DFT results

At the HSEsol level, monoclinic sodium disulfate (Na<sub>2</sub>S<sub>2</sub>O<sub>7</sub>) [C2] shows a calculated min. direct gap of 7.41 eV, a calculated density of 2.56 g/cc and an E<sub>compound</sub> − E<sub>competing</sub> phases of 26 meV/atom. When Na2S2O7 (P-1) is measured, the density is 2.658 g/cm³.
At the r2SCAN+rVV10 level, ErYCBr2 [P3m1] shows an effective mass of electrons of 0.50 m0.
According to r2SCAN+rVV10, orthorhombic CuRuO<sub>4</sub> [Cmmm] has a maximum magnetic moment on an individual atom of 0.65 μB, a J<sub>s</sub> of 0.00 T, an absolute value of the spin polarization at E<sub>F</sub> of 0.00 % and an energy by which FM order is favored over the best competing order of -34 meV per magnetic atom.
According to r2SCAN+U shifted to the HSE06 gap, lutetium nickelate perovskite [P2<sub>1</sub>/c] has a calculated absorption onset energy minus bandgap of 0.16 eV, a direct absorption onset at α = 10 μm⁻¹ of 1.55 eV, a direct optical absorption coefficient α at λ = 589 nm of 49 per μm and an ideal solar cell efficiency η (thickness L = 0.5 μm, direct absorption) of 28.1 %.